Simulation summary

r2SCAN and HSE06 predicts that Y5Ru2O12 in C2/m has a strongest IR peak position of 322 cm^-1, a maximum IR mode intensity of 2177 km/mol, a sum of infrared (IR) band intensities of 17694 km/mol and a highest polar LO phonon frequency of 750 cm^-1.
HSE03 predicts that WAlSe4 in Cmmm, No. 65 has an electronic density of states near the Fermi level (within about 0.2 eV) of 0.545 states/eV per atom.
PBEsol+D3 gives a neutral Cd interstitial in Li2Cd2PSb in R3m (24-atom cell, from the pure elements) (remark: doubtful: it includes the strain energy of another functional's geometry) a defect formation enthalpy ΔHf of 1.46 eV.
DFT (r2SCAN) gives Hf3PdN in Cmcm, No. 63 an electric field gradient Vzz at N of -0.43 ×10²¹ V/m², a η of the EFG at N of 0.23, a N quadrupolar coupling constant CQ (absolute value) of 0.213 MHz and a highest N NQR frequency of 0.172 MHz.
r2SCAN+U gives Bi2NiSnO6 in P2_1/c, No. 14 a Bi 6s PDOS per atom integrated over occupied states of 1.8, a Bi 6s-band center vs. VBM (occupied states) of -8.34 eV, a Bi 6p PDOS per atom integrated over occupied states of 1.3, a Bi 6p-band center vs. VBM (occupied states) of -3.91 eV, a Ni 3d PDOS per atom integrated over occupied states of 8.2 and a Ni 3d-band center vs. VBM (occupied states) of -3.01 eV.
DFT (r2SCAN) gives La2Tc2O9 in P-1, No. 2 a CBM effective mass of 8.60 m_0.
r2SCAN+rVV10 predicts that Ca6Bi2P in P2_1/c, No. 14 has a DOS at the Fermi level of 0.13 per eV per atom.
r2SCAN+rVV10 predicts that Rb2ZnCrS4 in Fddd has an electron effective mass mn* (density of states) of 7.2 m_0, an effective DOS Nc (T = 300 K) of 4.8e+20 cm^-3, a ΔE to next CB (same spin) of 0.00 eV, a mh* of 9.8 m_0, a density-of-states mass md* for holes of 8.4 m_0 and an effective DOS Nv (T = 300 K) of 6.1e+20 cm^-3.
r2SCAN + spin-orbit coupling gives electrons in TbRuAsO in P4/nmm, No. 129 (remark: The undoped crystal's own electrons and holes change the coefficient by 10 μV/K or more up to 10²¹ per cm³ at 300 K, up to 10²¹ at 600 K and up to 10²¹ at 900 K, and the second set's often at heavier doping and lower temperature too. Those values, of which some even have their sign reversed, hang on the overlap, and on giving electrons and holes the same relaxation time. r2SCAN can close a real gap. In the DFT code and without spin-orbit coupling, HSE06 gives these bands no gap) a thermopower at 600 K for a doping level of 1e+18 cm⁻³ of 9 μV/K, a thermopower at 600 K for a doping level of 1e+19 cm⁻³ of 9 μV/K, a thermopower at 600 K for a doping level of 1e+20 cm⁻³ of 9 μV/K and a thermopower at 600 K for a doping level of 1e+21 cm⁻³ of 9 μV/K.
DFT (r2SCAN) gives the neutral Ge vacancy in Mn2Ge in P6_3/mmc, No. 194 (at the Ge-rich extreme) (remark: ends as Mn on Ge's site beside a vacancy of Mn) a formation energy before relaxation of 1.96 eV and a change in total magnetic moment of 0.6 μB.
DFT (r2SCAN) predicts that a MgCdSi2As4(110) slab in I-4, No. 82 (As termination above MgSi, from the bulk band edges) has an E_vac − E_CBM of 3.64 eV.
DFT (r2SCAN) gives Y2HfO5 in Pnma, No. 62 a F_vib(50 K) of 62 meV/atom, a F_vib(100 K) of 60 meV/atom, a F_vib(200 K) of 51 meV/atom, a F_vib(298 K) of 34 meV/atom, a F_vib(600 K) of -57 meV/atom and a F_vib(1000 K) of -232 meV/atom.
DFT (r2SCAN) gives Cu2Cr3AsS8 in R-3m, No. 166 an As 4p PDOS per atom integrated over occupied states of 2.6, a S 3p PDOS per atom integrated over occupied states of 4.6 and a centre of gravity of the occupied S 3p states with respect to the Fermi energy of -3.38 eV.
r2SCAN+rVV10 shifted to the HSE06 gap predicts that TcBr3 (technetium tribromide) in Pmmn, No. 59 has a zero-frequency electronic refractive index of 2.54, a clamped-ion dielectric permittivity ε(∞) of 6.43, an optical constant n at 589 nm of 2.37, a long-wavelength birefringence of 0.684, a 589 nm birefringence of 0.425 and a direct absorption onset at α = 1 μm⁻¹ of 1.54 eV.
DFT (r2SCAN) gives AuMg3Zn2 in Amm2, No. 38 an electronic density of states near the Fermi level (within about 0.4 eV) of 0.230 states/eV per atom.
r2SCAN+rVV10 gives Ba2MgGa2As4 in C2/m, No. 12 (at a temperature of 300 K) a lattice contribution to the thermal conductivity along a within one grain of size 100 nm of 0.73 W/m·K, a lattice thermal conductivity along the b axis within a single 100 nm grain of 1.5 W/m·K and a lattice contribution to the thermal conductivity along c within one grain of size 100 nm of 0.75 W/m·K.